Ta2WMo2S10 (space group Cm), sheet, 2 layers
functional: HISS
work function: 6.25 eV

intermetallic CoNi8 (space group I4/mmm), (100)-oriented surface, terminated by half a layer of CoNi2, with 3 Ni beneath
functional: r²SCAN
work function: 4.48 eV

V2Sb (space group I4/mmm), (001) surface
functional: r²SCAN
work function: 4.20 eV

niobium nickel boride (NbNiB) (space group Cmcm), (010)-oriented surface, Ni-terminated, with Nb beneath
functional: r²SCAN
work function: 4.96 eV